Calculated properties

Task: estimate the r2SCAN+U result for ZrGeMoO6 [P42nm, #102].
Answer: conventional cell volume (18 atoms) 201.8 Å³